Li<sub>3</sub>MnCuP<sub>2</sub> (space group P4/nmm) | r2SCAN meta-GGA | cell volume V (Z = 2): 195.7 Å³
Mn2Pt (space group Cmmm) | r2SCAN meta-GGA | unit cell volume (12 atoms): 175.8 Å³